Calculated properties

Compound & Space group & Functional & m_h* in the heaviest direction [mₑ] & Hole density-of-states effective mass [mₑ] & VB effective density of states at 300 K [per cm³] \\
\hline
monoclinic Fe₂VSe₄ & C2/m & HSE06 & 12 & 0.74 & 1.6e+19 \\